Simulation summary

Zn₃AuBa₂ in Fmmm, no. 69 by vdW-DF-cx (remark: doubtful: it relaxed to a cell whose proportions differ from the given one's by over 8%) => mean density of states in a window of roughly ±0.4 eV centred on EF 0.619 states/eV per atom